Simulation summary

We ran r2SCAN on dicobalt arsenide (Co$_2$As) [No. 38] and found that its total spin moment is 0.00 μB per formula unit. When CsI [Fm-3m] is calculated with PBE, the total spin moment is 0.00 μB per formula unit. When K$_2$MgSnTe$_4$ [No. 121] is calculated with HSE06, the total spin moment is 0.00 μB per formula unit. We ran r2SCAN on KNaTl2V2O7 [P3] and found that its total spin moment is 0.00 μB per formula unit.